First-principles data

crystal, symmetry, system, method, remark, result
Cd3BeS4, P-43m, "interstitial Be, in the growth that favours it most", r2SCAN with HSE06 band edges, further charges may be stable, formation energy for EF in the middle of the band gap 0.76 eV
AlPt2Y, "P63/mmc, No. 194", -, r2SCAN, -, "absorption cross section per particle volume (C_abs/V) for a small sphere immersed in water, 400 to 700 nm 23 μm²/μm³; absorption cross section per particle volume (C_abs/V) for a small sphere immersed in water, 700 to 1350 nm 5.2 μm²/μm³"
Zn2N, "Pnnm, No. 58", -, LDA, -, average volume per atom 11 Å³ per atom
HgCu4F12, "Immm, No. 71", -, r2SCAN, -, average QTAIM charge of Cu 1.64 e; average QTAIM charge of Hg 1.36 e; average QTAIM charge of F -0.66 e
VNbCl6, "P-31m, No. 162", -, r2SCAN+U+rVV10, -, valence-band effective DOS at 300 K 2.2e+20 cm^-3; spacing between the uppermost valence band and the next one of like spin 2.48 eV; energy offset to the valence-band maximum of the other spin channel 0.45 eV
In2ZnPd9, "P4/mmm, No. 123", -, r2SCAN, -, average QTAIM charge of Pd -0.25 e; average QTAIM charge of Zn 0.57 e; average QTAIM charge of In 0.85 e
CrMnCoO4, "P4122, No. 91", at 600 K, r2SCAN+U, -, 100 × F_cubic/F_harmonic at classical thermal displacements 21; percentage contribution of four-phonon processes to the scattering of heat-carrying phonons 6; 100 × κC/(κP + κC) 5
Co2RaF6, "P-31m, No. 162", -, r2SCAN+U, -, "density of states effective mass for electrons 19 mₑ; effective conduction band density of states (300 K) 2.1e+21 cm^-3; energy separation to the next conduction band of the same spin 0.00 eV; energy separation to the opposite-spin conduction band minimum 0.08 eV; valence-band hole effective mass 14 mₑ; m*_DOS,h 8.3 mₑ"